With r2SCAN, we obtain for monoclinic Mo2O9Zn3 (P2_1/m) a bulk modulus of 51 GPa. With r2SCAN, we obtain for orthorhombic S3ScY (Pnma) a nearest neighbours (Sc–S) of 2.56 Å and a nearest neighbours (Y–S) of 2.78 Å.